{"formula": "Ca₂GeSe₄", "sg": "Pnma, #62", "xc": "r2SCAN+rVV10", "bulk modulus [GPa]": 37.8}
{"formula": "yttrium heptatantalate", "sg": "P6̄c2, #188", "xc": "r2SCAN", "bulk modulus [GPa]": 201}
{"formula": "Na3Mg(CO3)2Cl", "sg": "Fd-3", "xc": "r2SCAN", "bulk modulus [GPa]": 54.2}
{"formula": "Sr₂Ga₂S₅", "sg": "Pbca, #61", "xc": "r2SCAN", "bulk modulus [GPa]": 44.0}